1. V₃Se₄ (space group P6₃/m): DFT (r2SCAN) partial DOS of V 3d states at EF per eV and V atom 0.42, partial DOS of Se 4p states at EF per eV and Se atom 0.083
2. Sr3Ce2PaN6 (space group C2/m): DFT (r2SCAN) partial DOS of Sr 4d states at EF per eV and Sr atom 0.13, partial DOS of Ce 5d states at EF per eV and Ce atom 0.084, partial DOS of Ce 4f states at EF per eV and Ce atom 3.37, partial DOS of Pa 6d states at EF per eV and Pa atom 0.049, partial DOS of Pa 5f states at EF per eV and Pa atom 0.087, partial DOS of N 2p states at EF per eV and N atom 0.013
3. Zn₄AuPdLa₂ (space group Amm2): DFT (r2SCAN) partial DOS of La 5d states at EF per eV and La atom 0.93, partial DOS of La 4f states at EF per eV and La atom 0.12, partial DOS of Pd 4d states at EF per eV and Pd atom 0.12, partial DOS of Au 5d states at EF per eV and Au atom 0.056, partial DOS of Zn 3d states at EF per eV and Zn atom 0.008
4. In₂TiZr₂ (space group C2/m): DFT (r2SCAN) partial DOS of Zr 4d states at EF per eV and Zr atom 0.61, partial DOS of Ti 3d states at EF per eV and Ti atom 0.61, partial DOS of In 5s states at EF per eV and In atom 0.015, partial DOS of In 5p states at EF per eV and In atom 0.16
5. Ir₉CoCr₂ (space group P4/mmm): DFT (r2SCAN) partial DOS of Cr 3d states at EF per eV and Cr atom 0.81, partial DOS of Co 3d states at EF per eV and Co atom 1.12, partial DOS of Ir 5d states at EF per eV and Ir atom 0.76
6. BiAlPd₆ (space group P4/mmm): DFT (r2SCAN) partial DOS of Pd 4d states at EF per eV and Pd atom 0.23, partial DOS of Al 3p states at EF per eV and Al atom 0.045, partial DOS of Bi 6s states at EF per eV and Bi atom 0.005, partial DOS of Bi 6p states at EF per eV and Bi atom 0.15
7. Zn₄RhSr (space group Pmma): DFT (r2SCAN) partial DOS of Sr 4d states at EF per eV and Sr atom 0.50, partial DOS of Rh 4d states at EF per eV and Rh atom 0.36, partial DOS of Zn 3d states at EF per eV and Zn atom 0.007
8. Pd₃SrSi (space group P4/nmm): DFT (r2SCAN) partial DOS of Sr 4d states at EF per eV and Sr atom 0.18, partial DOS of Pd 4d states at EF per eV and Pd atom 0.19, partial DOS of Si 3p states at EF per eV and Si atom 0.53